Calculated properties

Crystal	Space group	Case	Method	Result
ordered YAgSe0.5S1.5	Cm	-	DFT-HSE06	formation enthalpy -1.52 eV per atom
anhydrous copper nitroprusside (CuFeC5N6O)	-	-1.2% isotropic strain within the (001) plane	DFT-HSE06	frequency of the lowest Γ-point optical mode (negative values denote imaginary frequencies) 13.75 cm-1
PaGaF6	Fm-3m	-	DFT-r2SCAN	mean Bader effective charge QB of Ga 0.98 e; mean Bader effective charge QB of Pa 3.27 e; mean Bader effective charge QB of F -0.71 e
ZrGaBiO5	C2/c	electron transport	r2SCAN+SOC	peak thermoelectric power factor per relaxation time at 300 K 12 ×10¹⁰ W/(m K² s); peak thermoelectric power factor per relaxation time at 600 K 26 ×10¹⁰ W/(m K² s); peak thermoelectric power factor per relaxation time at 900 K 35 ×10¹⁰ W/(m K² s)